Within r²SCAN, Ca4Pt2FeNiN2 (I4/mmm) (+1.6% biaxial strain in the (001) plane) is found to have a lowest optical phonon at the zone centre (negative if imaginary) of 29.52 cm⁻¹.

Ca4HgPb2 (R-3m) was studied in HSE (remark: doubtful: so small a gap may close between the k-points), where its theoretical band gap equals 0.1 eV.

Within r²SCAN, LiGa2Al4SnAs7 (R3m) is found to have a density of 4.22 g/cm³, an energy above competing phases of 15 meV/atom and a cohesive energy of 3.52 eV/atom.

In2SbAs (P-4m2) was studied in GGA-PBEsol (remark: without LO-TO splitting), where its highest zone-center phonon frequency equals 197 cm⁻¹.

Within Ziman's formula (on r²SCAN's electron-phonon coupling, with PBEsol's spin-orbit correction), Sn5Te6 (R-3m) is found to have a rise of the phonon-limited resistivity with temperature at 300 K in r2SCAN, with any correction for spin-orbit coupling of 0.340 % per K.

Within r²SCAN+rVV10, AsP (R-3m) (for T = 300 K) is found to have a median speed (heat carriers along the worst direction) of 0.95 km/s and a median lifetime (heat carriers along the worst direction) of 56 ps.

Na3NiO3 (P-1) was studied in Boltzmann equation in r²SCAN, where its share of the lattice thermal conductivity that is tunnelling between modes at 300 K by the Boltzmann equation in r2SCAN equals 17.68 % and its mean width of the phonons, as a share of their frequency, in r2SCAN at 300 K equals 4.0 %.

Ga2SiF6 (Pnnm) was studied in r²SCAN, where its vibrational free energy (50 K) equals 54 meV/atom, its vibrational free energy (100 K) equals 50 meV/atom, its vibrational free energy (200 K) equals 33 meV/atom, its vibrational free energy (298 K) equals 7 meV/atom, its vibrational free energy (600 K) equals -108 meV/atom and its vibrational free energy (1000 K) equals -318 meV/atom.

KVO(PO4) (P212121) was studied in r²SCAN+U and HSE06, where its electronic permittivity equals 2.58, its ionic permittivity equals 2.88, its refractive index equals 1.61, its birefringence equals 0.112, its reflectance below the gap equals 0.054 and its electronic polarisability equals 9.66 Å³ per formula unit.

MnFeRuAs (F-43m) was studied in r²SCAN, where its nearest neighbours (Fe–As) equals 2.56 Å, its nearest neighbours (Mn–Fe) equals 2.56 Å and its nearest neighbours (Mn–Ru) equals 2.56 Å.

ScAlO3 (P21/m) was studied in SCAN (remark: doubtful: it includes the strain energy of another functional's geometry), where its formation energy equals -3.6 eV per atom.

HfMnGe (P-62m) was studied in r²SCAN, where its bulk modulus equals 125 GPa.

ZrOF2 (Pnna) was studied in r²SCAN shifted to the HSE06 gap, where its refractive index at 589 nm (along a) equals 1.51, its refractive index at 589 nm (along b) equals 1.69 and its refractive index at 589 nm (along c) equals 1.61.

NbMo2 (I4/mmm) was studied in r²SCAN, where its plasma frequency equals 7.22 eV, its rms Fermi velocity equals 8.59 ×10⁵ m/s, its resistivity times mean free path equals 8.58 ×10⁻¹⁶ Ω m², its lowest plasma frequency equals 6.69 eV, its highest plasma frequency equals 7.47 eV and its resistivity times mean free path along best axis equals 8.08 ×10⁻¹⁶ Ω m².

Sr3In3Ge2NbO14 (P321) was studied in GGA-PBEsol, where its hole mass (harmonic mean over directions) equals 3.981 m_e.

Within r²SCAN, a neutral Al vacancy in YSc4Al5 (P4/mmm) (site 2h at 0.5 0.5 0.11, Al-rich) is found to have a unrelaxed formation energy of 1.53 eV and a change of net moment of 0.0 μB.

PbLa2O2 (I4/mmm) was studied in r²SCAN+rVV10, where its volume equals 24 Å³ per atom.

Within r²SCAN, La2Ni5Si3 (Ibam) is found to have a width of hyperbolic range of 0.00 eV and a mean interband ε2 from 800 to 2500 nm of 44.

Within r²SCAN with spin–orbit coupling, mobile holes (h⁺) in GaSe2 (P1) (remark: The undoped crystal's own electrons and holes change the coefficient by 10 μV/K or more up to 10¹⁸ per cm³ at 900 K, and the second set's often at heavier doping and lower temperature too. Those values hang on the gap, and on giving electrons and holes the same relaxation time. r2SCAN usually makes a gap too narrow. HSE06 gives these bands a gap of 1.57 eV) is found to have a Seebeck coefficient at 600 K (doping 1e+18 per cm³) of 673 μV/K, a Seebeck coefficient at 600 K (doping 1e+19 per cm³) of 475 μV/K, a Seebeck coefficient at 600 K (doping 1e+20 per cm³) of 280 μV/K and a Seebeck coefficient at 600 K (doping 1e+21 per cm³) of 109 μV/K.

CdSiSb2 (I-42d) was studied in G0W0 with spin-orbit coupling, where its theoretical band gap equals 0.8 eV.

Within r²SCAN, Zr6AlTe2 (P-62m) is found to have an interband ε2 (3 eV) of 16 and an interband ε2 (5 eV) of 9.7.

Within r²SCAN, Yb2Ru3RhSi4 (P-4m2) is found to have a volume of 16 Å³ per atom.

Ti5In2Sn (I4/mmm) was studied in SevenNet-0 (machine-learned potential), where its formation energy equals -0.3 eV per atom.

Within r²SCAN with HSE06 band edges, Mg on Al's site in Zn3GaAlSe6 (R3) (remark: further charges may be stable) is found to have an emission width at 300 K (electron capture at charge 0) of 0.38 eV.